Co2Y13 [P-1, No. 2] by r²SCAN -> energy above hull 57 meV/atom, cohesive energy 4.17 eV/atom, states at Fermi level 1.02 per eV per atom, unenhanced Sommerfeld coefficient 36.2 mJ/(mol K²), density 4.61 g/cm³
Pt12Mn3Mo [P4/mmm, No. 123] by r²SCAN -> energy above hull 8 meV/atom, cohesive energy 5.68 eV/atom, states at Fermi level 0.74 per eV per atom, unenhanced Sommerfeld coefficient 28.0 mJ/(mol K²), density 17.94 g/cm³, formation energy with spin-orbit coupling -0.439 eV/atom
Zr3Ru2Pd [P4/mmm] by r²SCAN -> energy above hull 43 meV/atom, cohesive energy 6.29 eV/atom, states at Fermi level 0.73 per eV per atom, unenhanced Sommerfeld coefficient 10.32 mJ/(mol K²), density 9.08 g/cm³
RhCa2B10 [Pbam, No. 55] by r²SCAN -> energy above hull 61 meV/atom, cohesive energy 5.96 eV/atom, states at Fermi level 0.18 per eV per atom, unenhanced Sommerfeld coefficient 5.5 mJ/(mol K²), density 3.56 g/cm³
Rh2NiY3 [P4/mmm, No. 123] by r²SCAN -> energy above hull 24 meV/atom, cohesive energy 5.33 eV/atom, states at Fermi level 0.53 per eV per atom, unenhanced Sommerfeld coefficient 7.44 mJ/(mol K²), density 7.47 g/cm³
RhY2Sb [Amm2, No. 38] by r²SCAN -> energy above hull 108 meV/atom, cohesive energy 5.09 eV/atom, states at Fermi level 0.30 per eV per atom, unenhanced Sommerfeld coefficient 2.84 mJ/(mol K²), density 6.87 g/cm³, formation energy with spin-orbit coupling -1.028 eV/atom
Sn2PdIrLa [P21/m, No. 11] by r²SCAN -> energy above hull 0.0 meV/atom, cohesive energy 5.13 eV/atom, states at Fermi level 0.55 per eV per atom, unenhanced Sommerfeld coefficient 6.45 mJ/(mol K²), density 9.99 g/cm³, formation energy with spin-orbit coupling -0.785 eV/atom
Ce2SiI2 [P-3m1, No. 164] by r²SCAN+rVV10 -> energy above hull 13 meV/atom, cohesive energy 4.55 eV/atom, states at Fermi level 0.36 per eV per atom, unenhanced Sommerfeld coefficient 4.30 mJ/(mol K²), density 5.17 g/cm³
Ba2InZrO6 [Fm-3m] by r²SCAN -> energy above hull 67 meV/atom, cohesive energy 5.72 eV/atom, states at Fermi level 0.56 per eV per atom, unenhanced Sommerfeld coefficient 13.2 mJ/(mol K²), density 6.35 g/cm³
HgBa2Li3Sb4 [P-4m2, No. 115] by r²SCAN+rVV10 -> energy above hull 0.0 meV/atom, cohesive energy 3.01 eV/atom, states at Fermi level 0.08 per eV per atom, unenhanced Sommerfeld coefficient 1.9 mJ/(mol K²), density 6.13 g/cm³, formation energy with spin-orbit coupling -0.896 eV/atom
ScMoNi6 [Pmm2] by r²SCAN -> energy above hull 24 meV/atom, cohesive energy 4.90 eV/atom, states at Fermi level 0.73 per eV per atom, unenhanced Sommerfeld coefficient 13.76 mJ/(mol K²), density 8.56 g/cm³
Ga2FeLa [Cmcm, No. 63] by r²SCAN -> energy above hull 247 meV/atom, cohesive energy 3.94 eV/atom, states at Fermi level 0.51 per eV per atom, unenhanced Sommerfeld coefficient 4.80 mJ/(mol K²), density 6.82 g/cm³
CuAg2PTe4 [I-4, No. 82] by r²SCAN+rVV10 -> energy above hull 88 meV/atom, cohesive energy 2.99 eV/atom, states at Fermi level 0.013 per eV per atom, unenhanced Sommerfeld coefficient 0.24 mJ/(mol K²), density 6.04 g/cm³, formation energy with spin-orbit coupling 0.021 eV/atom
CsNbSeS2 [P-1] by r²SCAN+rVV10 -> energy above hull 83 meV/atom, cohesive energy 4.49 eV/atom, states at Fermi level 0.23 per eV per atom, unenhanced Sommerfeld coefficient 2.65 mJ/(mol K²), density 4.11 g/cm³
AgTmGe [P-62m, No. 189] by r²SCAN -> energy above hull 0.0 meV/atom, states at Fermi level 0.10 per eV per atom, unenhanced Sommerfeld coefficient 0.69 mJ/(mol K²), density 9.73 g/cm³
Ru5Ta4Sc [P4/mmm, No. 123] by r²SCAN -> energy above hull 58 meV/atom, cohesive energy 7.20 eV/atom, states at Fermi level 0.74 per eV per atom, unenhanced Sommerfeld coefficient 17.4 mJ/(mol K²), density 13.34 g/cm³, formation energy with spin-orbit coupling -0.479 eV/atom
YMgPd2 [P4/mmm] by r²SCAN -> energy above hull 38 meV/atom, cohesive energy 4.29 eV/atom, states at Fermi level 0.34 per eV per atom, unenhanced Sommerfeld coefficient 3.24 mJ/(mol K²), density 7.23 g/cm³
Rh4Zr2HfAs4 [Pm, No. 6] by r²SCAN -> energy above hull 89 meV/atom, cohesive energy 5.57 eV/atom, states at Fermi level 0.64 per eV per atom, unenhanced Sommerfeld coefficient 16.6 mJ/(mol K²), density 9.29 g/cm³, formation energy with spin-orbit coupling -0.937 eV/atom
GaIr2Y4 [R-3m, No. 166] by r²SCAN -> energy above hull 62 meV/atom, cohesive energy 5.56 eV/atom, states at Fermi level 0.52 per eV per atom, unenhanced Sommerfeld coefficient 8.54 mJ/(mol K²), density 8.29 g/cm³, formation energy with spin-orbit coupling -0.758 eV/atom
AuPd2Ca8 [Cm, No. 8] by r²SCAN -> energy above hull 75 meV/atom, cohesive energy 2.99 eV/atom, states at Fermi level 0.63 per eV per atom, unenhanced Sommerfeld coefficient 16.3 mJ/(mol K²), density 3.50 g/cm³, formation energy with spin-orbit coupling -0.417 eV/atom
WPt9Cu2 [P4/mmm] by r²SCAN -> energy above hull 40 meV/atom, cohesive energy 5.76 eV/atom, states at Fermi level 0.94 per eV per atom, unenhanced Sommerfeld coefficient 26.6 mJ/(mol K²), density 19.45 g/cm³, formation energy with spin-orbit coupling -0.172 eV/atom
AgPt2Zr [I4/mmm, No. 139] by r²SCAN -> energy above hull 63 meV/atom, cohesive energy 5.78 eV/atom, states at Fermi level 0.36 per eV per atom, unenhanced Sommerfeld coefficient 3.36 mJ/(mol K²), density 14.56 g/cm³, formation energy with spin-orbit coupling -0.778 eV/atom
AlZn3Pt4Sr2 [P-4m2, No. 115] by r²SCAN -> energy above hull 17 meV/atom, cohesive energy 4.26 eV/atom, states at Fermi level 0.35 per eV per atom, unenhanced Sommerfeld coefficient 8.3 mJ/(mol K²), density 10.08 g/cm³, formation energy with spin-orbit coupling -0.799 eV/atom
Ga5Ba3 [P63/mmc, No. 194] by r²SCAN -> energy above hull 40 meV/atom, cohesive energy 3.05 eV/atom, states at Fermi level 0.37 per eV per atom, unenhanced Sommerfeld coefficient 7.04 mJ/(mol K²), density 5.70 g/cm³